Simulation summary

Task: estimate the r2SCAN result for Zr5Sn3B [P63/mcm].
Answer: maximum ρλ over the transport axes 46.1 ×10⁻¹⁶ Ω m²

Task: estimate the r2SCAN result for Hf6Sn2B [P-62m, no. 189].
Answer: maximum ρλ over the transport axes 50.6 ×10⁻¹⁶ Ω m²

Task: estimate the r2SCAN result for Sc3Zr3CuTe2 [P-62m, no. 189].
Answer: maximum ρλ over the transport axes 134 ×10⁻¹⁶ Ω m²

Task: estimate the r2SCAN result for Sr2NiZn4Ga3 [P-4m2, no. 115].
Answer: maximum ρλ over the transport axes 30.1 ×10⁻¹⁶ Ω m²